K2PdAs2 (Cmcm), electrons | HSE06 + SOC | highest power factor over relaxation time (300 K): 32 ×10¹⁰ W/(m K² s) | highest power factor over relaxation time (600 K): 61 ×10¹⁰ W/(m K² s) | highest power factor over relaxation time (900 K): 86 ×10¹⁰ W/(m K² s)
ScPdBa2O6 (#225) | r²SCAN | states at the Fermi level: 0.52 per eV per atom
SrPtZnGa (R3m) | r²SCAN | quadrupole coupling size (Zn): 25.2 MHz | highest NQR line (Zn): 7.56 MHz | field gradient Vzz (Ga): 14.0 ×10²¹ V/m² | field gradient's asymmetry (Ga): 0.00 | quadrupole coupling size (Ga): 57.9 MHz | highest NQR line (Ga): 29.0 MHz
ZnCdNa4Si4O12 (#5) | r²SCAN | mean Bader charge (Na): 0.89 e | mean Bader charge (Cd): 1.28 e | mean Bader charge (Zn): 1.33 e | mean Bader charge (Si): 3.32 e | mean Bader charge (O): -1.62 e
Y4NSeS2 (#10) | r²SCAN | unscreened plasma energy of free electrons: 3.41 eV | least unscreened plasma energy over polarisations: 2.66 eV | lowest plasmon: 2.55 eV | width of clear window above plasmon: 0.00 eV | plasmonic quality −ε1/ε2 at 633 nm: 0.47 | sunlight absorbed by an opaque piece: 49 %
TiH2(112) (I4/mmm) on top of AgGaTe2(110) (I-42d) | r2SCAN+rVV10 (remark: this method failed a lab check: work of separation) | work of separation: 1.19 J/m²
SnSiO4 (P312), -3% biaxial strain in the (0001) plane | HSE06 | theoretical band gap: 3.58 eV
ceria (CeO2) (#225), conduction-band electrons | PBEsol on HSE06 bands + SOC (remark: At their thermal speed the carriers would travel less than 0.5 nm between collisions, so transport in bands, which the calculation assumes, doesn't hold) | density of states mass of all valleys at 300 K: 17 m_e | effective density of states at 300 K: 170 ×10¹⁹ per cm³ | modelled Seebeck coefficient at 1e18 per cm3 at 300 K: -820 μV/K | modelled highest power factor at 300 K: 21 μW/(cm K²) | electronic permittivity: 5.90 | static permittivity: 28.2
MnZn2MgS4 (#121) | r²SCAN | field gradient Vzz (S): -3.89 ×10²¹ V/m² | field gradient's asymmetry (S): 0.86 | quadrupole coupling size (S): 6.53 MHz | highest NQR line (S): 3.65 MHz
SnInZnSb3 (#156), (10-10)-oriented surface | r²SCAN | surface energy: 0.46 J/m²
ordered Mg0.25Zn0.75Rh (#166) | r²SCAN | energy of formation: -0.45 eV per atom
PdSc (#62) | r²SCAN | width of hyperbolic range: 0.00 eV | mean interband ε2 from 800 to 2500 nm: 38